DFT results

| formula | symmetry | theory | result |
|---|---|---|---|
| K2RbFrOI2 | I4mm | DFT (r2SCAN) | unit-cell volume (14 atoms) 557.8 Å³; volume per atom 39.84 Å³ |
| Al4CuRh | P3m1 | DFT (r2SCAN) | unit-cell volume (6 atoms) 87.97 Å³ |
| zinc-blende Si0.5Ge0.5 | - | WC | unit-cell volume (8 atoms) 171.5 Å³ |
| orthorhombic Ga2Se3 | Imm2 | PET-MAD-S 1.6 (machine-learned potential) | unit-cell volume 253.2 Å³; number of atoms in the cell 10 |
| AgMg2BaGe | I4mm | DFT (r2SCAN) | unit-cell volume (Z = 2) 255.9 Å³ |
| α-Al2O3 | - | HSEsol | unit-cell volume (hexagonal axes) 249.9 Å³; number of atoms in the cell 30 |
| γ′-AlPt3 | - | DFT-LDA | unit-cell volume 56.98 Å³; number of formula units Z 1; volume per atom 14.24 Å³ |
| ScNiSi2 | Pnma | DFT (r2SCAN) | unit-cell volume (Z = 4) 228.5 Å³ |
| NaSr5Si2Bi | Imm2 | DFT (r2SCAN) | unit-cell volume (18 atoms) 683.6 Å³ |
| Ba4SeTe3 | Cmmm | PBEsol+D3(BJ) | unit-cell volume 618.5 Å³; number of formula units Z 2 |
| Pt2Se3S | P2/m | HSE06+D3 | unit-cell volume 251.9 Å³; number of formula units Z 2 |
| MoWPt4 | C2/m | EAM (force field) | unit-cell volume 188.9 Å³; number of atoms in the cell 12; volume per atom 15.74 Å³ |
| PdBaO3 | C2/m | CHGNet 0.3.0 (machine-learned potential) | unit-cell volume (20 atoms) 312.9 Å³; volume per atom 15.65 Å³ |
| PtMgCu2O4 | P2/m | r2SCAN+U | unit-cell volume 93.84 Å³; number of formula units Z 1 |
| Pt2V | Cmcm | MACE-MPA-0 (machine-learned potential) | unit-cell volume 177.3 Å³; number of formula units Z 4 |
| Ca5MgTe6 | P31m | DFT (PBEsol) | unit-cell volume 448.4 Å³; number of atoms in the cell 12 |
| CdLi4Ge2TeSe6 | C2 | DFT (r2SCAN) | unit-cell volume (28 atoms) 702.5 Å³; volume per atom 25.09 Å³ |
| NbAgIn2 | P4/mmm | DFT (r2SCAN) | unit-cell volume (Z = 1) 77.40 Å³; volume per atom 19.35 Å³ |
| Zn4Cd2MgTe7 | R3m | DFT (r2SCAN) | unit-cell volume (hexagonal axes) 1308 Å³; number of formula units Z 3 |
| Zr3Hf2SiCN3 | Imm2 | PET-MAD-S 1.6 (machine-learned potential) | unit-cell volume 271.8 Å³; number of atoms in the cell 20 |
| Mg2Ti3 | R-3m | MACE-MPA-0 (machine-learned potential) | unit-cell volume (hexagonal axes, Z = 3) 284.4 Å³ |
| CeCs2Cl6 | P-3m1 | DFT (r2SCAN) | unit-cell volume 297.2 Å³; number of formula units Z 1; volume per atom 33.02 Å³ |
| Al2V5C3 | R-3m | DFT (r2SCAN) | unit-cell volume (hexagonal axes, Z = 3) 337.8 Å³ |
| HfNa2GeTe4 | P2/m | r2SCAN+rVV10 | unit-cell volume (Z = 1) 228.0 Å³ |